r2SCAN meta-GGA run on Cs₂CaMn₂Te₄ [C2/m, #12] (remark: not the ground state) finished: volume = 37.8 Å³/atom
r2SCAN+rVV10 run on Ba₃Au₈Bi₃ [C2/m, #12] finished: volume = 26.0 Å³/atom
PET-OMat-S (machine-learned potential) run on Ir₂SnPb₇ [Cm, #8], +1.5% equibiaxial strain in (001) finished: volume = 27.3 Å³/atom
r2SCAN meta-GGA run on La₃Si₃Sb [Immm, #71] finished: volume = 28.3 Å³/atom